DFT results

[r2SCAN with HSE06 band edges] post-titanite CaGe₂O₅, O self-interstitial (Oᵢ), growth conditions most conducive to defect formation (remark: further charges may be stable): defect formation energy E^f for a mid-gap Fermi level = 3.33 eV
[r2SCAN] Ru₂NbTaLi₂Si₂ (space group P4̄m2): hole effective mass in the ab plane = 0.66 m_0, c-axis hole effective mass = 0.63 m_0
[r2SCAN] WFe2Ir (space group P4/mmm): magnetic moment = 0.00 μB per atom
[r2SCAN] MgSiAsP (space group I2₁2₁2₁), 600 K: Λ_median of heat-carrying phonons = 86 nm, median speed of heat-carrying phonons = 3.2 km/s, thermal-conductivity-weighted median phonon lifetime = 22 ps